Simulation summary

- Sr₂MgIn (space group P4/mmm, #123): r2SCAN reflectance at 450 nm 62 %, reflectance at 550 nm 64 %, reflectance at 633 nm 59 %, reflectance at 650 nm 59 %
- Nb₂V₄Zn₃C₃ (space group C2/c, #15): r2SCAN density of electronic states at εF 0.41 per eV per atom
- Rb₂FeO₄ (space group Cmcm, #63), spins alternating (001) planes: HSE06 theoretical Eg^dir 3.413 eV, maximum local spin moment 1.557 μ_B
- Sc₃Pd (space group Cmcm, #63): r2SCAN bare plasma frequency ωpl 2.12 eV, √⟨v_F²⟩ 2.11 ×10⁵ m/s, resistivity–mean free path product (ρλ) 25.2 ×10⁻¹⁶ Ω m², lowest plasma frequency ωp 1.10 eV, largest principal plasma frequency 2.62 eV, resistivity–mean free path product along the best axis 17.2 ×10⁻¹⁶ Ω m²
- LaYInZn (space group F-43m, #216): mBEEF average DOS within approximately ±0.2 eV of the Fermi level 0.812 states/eV per atom, average vF 3.103 10⁵ m/s
- Ba₃Y₃ScTe₈ (space group R-3m, #166): r2SCAN+rVV10 volume-normalised absorption cross-section of a small spherical particle in water over 400–700 nm 5.7 μm²/μm³, volume-normalised absorption cross-section of a small spherical particle in water over 700–1350 nm 9.2 μm²/μm³
- MoP₄ (space group C2/c, #15): r2SCAN + spin-orbit coupling (remark: The undoped crystal's own electrons and holes change the coefficient by 10 μV/K or more up to 10²⁰ per cm³ at 300 K, up to 10²⁰ at 600 K and up to 10²⁰ at 900 K, and the second set's often at heavier doping and lower temperature too. Those values, of which some even have their sign reversed, hang on the overlap, and on giving electrons and holes the same relaxation time. r2SCAN can close a real gap. HSE06 gives these bands a gap of 0.03 eV) intrinsic conductivity per unit relaxation time (σ/τ) at T = 300 K 18 ×10¹⁸ per Ω m s, intrinsic conductivity per unit relaxation time (σ/τ) at T = 600 K 22 ×10¹⁸ per Ω m s, intrinsic conductivity per unit relaxation time (σ/τ) at T = 900 K 26 ×10¹⁸ per Ω m s
- TlSe-type TlS: MACE-MPA-0 (machine-learned potential) (remark: without LO-TO splitting) top zone-centre optical mode 283 cm⁻¹
- Ca₆As₂PS (space group P2₁/c, #14): r2SCAN+rVV10 electric field gradient Vzz at As -5.14 ×10²¹ V/m², quadrupole asymmetry parameter for arsenic 0.76, absolute value of eQV_zz/h at the arsenic nucleus 38.7 MHz, position of the highest-frequency peak in the arsenic NQR spectrum 21.1 MHz, electric field gradient Vzz at P 2.72 ×10²¹ V/m², quadrupole asymmetry parameter for phosphorus 0.94
- Sc₄GaC₂Bi (space group P-6m2, #187): r2SCAN colour parameter L* 75, CIE a* -1, CIE b* 8, metric chroma C*ab 8
- BaNd₂CoO₅ (space group Immm, #71), (100) surface, top layer BaNd₂CoO₅, then BaNd₂CoO₅: r2SCAN+U (remark: 4f levels left out) theoretical surface bandgap Eg 2.04 eV
- CaZnSbF (space group P4/nmm, #129), conduction electrons: HSE06 + spin-orbit coupling largest ratio of power factor to scattering time at 600 K with a thermopower of at least 100 μV/K in magnitude 11 ×10¹⁰ W/(m K² s), largest ratio of power factor to scattering time at 900 K with a thermopower of at least 100 μV/K in magnitude 17 ×10¹⁰ W/(m K² s)
- Ni₃Si (space group Pm-3m, #221): r2SCAN net magnetization 0.00 μ_B/atom
- WB deposited on AlGaSb₂(001): r2SCAN γ_int 1.38 J/m2
- P2₁/m MoTe₂(001) on top of Fm-3m PrN(100): r2SCAN+rVV10 (remark: this method failed a lab check: work of separation) interface separation energy 0.57 J/m2
- BPBr₆ (space group Pnma, #62): r2SCAN+rVV10 closest B–Br contact distance 1.99 Å, closest B–P contact distance 1.99 Å, closest P–Br contact distance 2.17 Å
- hP12-WB₂ (space group P6₃/mmc, #194): HSE06 average DOS within approximately ±0.4 eV of the Fermi level 0.224 states/eV per atom
- MgSn₃N₄ (space group Pm-3m, #221): rSCAN average DOS within approximately ±0.2 eV of the Fermi level 0.190 states/eV per atom
- Na₂CrH₅ (space group Pnma, #62): r2SCAN b-axis electron effective mass 2.0 m₀, electron effective mass along the a axis 2.4 m₀, electron mass parallel to the c-axis 4.2 m₀
- V₅Fe₂ (space group C2/m, #12): r2SCAN bare plasma frequency ωpl 3.43 eV, √⟨v_F²⟩ 2.86 ×10⁵ m/s, resistivity–mean free path product (ρλ) 13.5 ×10⁻¹⁶ Ω m², lowest plasma frequency ωp 2.98 eV, largest principal plasma frequency 3.67 eV, resistivity–mean free path product along the best axis 12.0 ×10⁻¹⁶ Ω m²
- CsAuF₆ (space group R-3m, #166): optPBE-vdW frequency of the lowest Γ-point optical mode (negative values denote imaginary frequencies) -35.03 cm⁻¹
- LiLaOTe (space group P4/nmm, #129): r2SCAN conduction-band density-of-states effective mass 3.3 m₀, conduction band effective density of states Nc at 300 K 1.5e+20 cm⁻³, energy separation to the next conduction band 0.00 eV, hole mass 0.59 m₀, density-of-states mass md* for holes 3.2 m₀, Nv at 300 K 1.5e+20 cm⁻³
- NiSe₂ (space group P-3m1, #164): r2SCAN+rVV10 volume-normalised absorption cross-section of a small spherical particle in water over 400–700 nm 19 μm²/μm³, volume-normalised absorption cross-section of a small spherical particle in water over 700–1350 nm 4.6 μm²/μm³
- Ti₆Mn₄FeRu (space group I4/mmm, #139): optB88-vdW average DOS within approximately ±0.4 eV of the Fermi level 0.897 states/eV per atom, spin polarization near the Fermi level -27.00 %, maximum local spin moment 0.656 μ_B
- Zr3Ni2RhAl3 (space group P-62m): r2SCAN bare plasma frequency ωpl 3.35 eV, √⟨v_F²⟩ 3.52 ×10⁵ m/s, resistivity–mean free path product (ρλ) 15.9 ×10⁻¹⁶ Ω m², lowest plasma frequency ωp 2.10 eV, largest principal plasma frequency 4.98 eV, resistivity–mean free path product along the best axis 7.29 ×10⁻¹⁶ Ω m²
- K2PbNi(NO2)6 (space group Fm-3): r2SCAN+U conduction-band density-of-states effective mass 6.0 m₀, conduction band effective density of states Nc at 300 K 3.7e+20 cm⁻³, energy of the next same-spin conduction band above the lowest conduction band 0.00 eV, energy of the opposite-spin conduction band minimum above the CBM 0.08 eV, hole mass 1.6 m₀, density-of-states mass md* for holes 2.6 m₀
- amorphous Si51La36Al13 oxide: r2SCAN+rVV10 (remark: a learned potential made the glass) cv (harmonic, 100 K) 0.206 J/(g K), cv (harmonic, 150 K) 0.301 J/(g K), cv (harmonic, 200 K) 0.376 J/(g K), cv (harmonic, 250 K) 0.436 J/(g K), cv (harmonic, 300 K) 0.485 J/(g K), cv (harmonic, 400 K) 0.554 J/(g K)
- Sr₂Ag₃In₄Ge (space group P-4m2, #115): r2SCAN electric field gradient Vzz at Sr 2.38 ×10²¹ V/m², quadrupole asymmetry parameter for strontium 0.94, absolute value of eQV_zz/h at the strontium nucleus 17.6 MHz, position of the highest-frequency peak in the strontium NQR spectrum 2.71 MHz, electric field gradient Vzz at Ge -6.35 ×10²¹ V/m², quadrupole asymmetry parameter for germanium 0.00
- NaCl-type NaBr: r2SCAN+rVV10 distance to the convex hull 0.0 meV atom⁻¹, E_coh 3.11 eV/atom, density ρ 3.33 g/cc [experiment: cohesive energy 2.95 eV per atom, density 3.203 g/cm³ (cubic, 298 K)]
- Ba₃LaInO₆ (space group R-3c, #167): r2SCAN me* (∥ ab) 0.97 m₀, electron mass parallel to the c-axis 0.55 m₀
- KPb2I5 (space group I4/mcm): r2SCAN+rVV10 u_rms,∥c(K, 298 K) 0.203 Å, u_rms,⊥c(K, 298 K) 0.207 Å, u_rms,∥c(Pb, 298 K) 0.198 Å, u_rms,⊥c(Pb, 298 K) 0.174 Å, u_rms,∥c(I, 298 K) 0.169 Å, u_rms,⊥c(I, 298 K) 0.157 Å
- SmMg2H7 (space group P41212): r2SCAN conduction-band density-of-states effective mass 4.2 m₀, conduction band effective density of states Nc at 300 K 2.2e+20 cm⁻³, energy separation to the next conduction band 0.00 eV, hole mass 1.0 m₀, density-of-states mass md* for holes 3.9 m₀, Nv at 300 K 2e+20 cm⁻³